Simulation summary

Ba8Ca3Nb5O24 (space group I4/mmm) by r2SCAN => magnetic moment 0.03 Bohr magnetons per atom
SF6 (space group C2/m), F vacancy, site 4i at 0.07 0 0.29 by r²SCAN+rVV10 with HSE06 band edges => free-to-bound emission linewidth at room temperature (electron capture in charge state +1) 1.12 eV
ThCaLi2Te4 (space group P2/m, #10) by HSE06 => cell volume per atom 30.1 Å^3/atom
Pnnm PtO2(110) on Pm-3m LaAlO3(110) by r²SCAN+rVV10 with HSE06 band edges => E_v(film) - E_v(substrate) 0.95 eV, E_c(film) - E_c(substrate) -1.80 eV
Ta2O5 (space group Cm, #8), at a temperature of 600 K by r2SCAN => lattice thermal conductivity along the a axis within a single 100 nm grain 1.7 W m⁻¹ K⁻¹, lattice contribution to the thermal conductivity along b within one grain of size 100 nm 1.4 W m⁻¹ K⁻¹, lattice thermal conductivity κ_L of an individual 100 nm crystallite along the c axis 2.1 W m⁻¹ K⁻¹
CuPt2Co (space group C2/m, #12) by HSE06 => magnetic moment 0.64 Bohr magnetons per atom
Rb2MnO3 (space group Cmcm), at 300 K by r²SCAN+U => lattice thermal conductivity along the a axis 1.2 W m⁻¹ K⁻¹, lattice thermal conductivity κ_l in the b direction 1.1 W m⁻¹ K⁻¹, κ_L along c 4.2 W m⁻¹ K⁻¹
CuLi2P4O12 (space group P-1, #2) by r2SCAN => effective mass of holes at an angle of 10° to [1−10] 1.6 m0, hole eff. mass (22° from bc-plane normal) 16 m0, hole effective mass at 4° from the normal to the ab plane 37 m0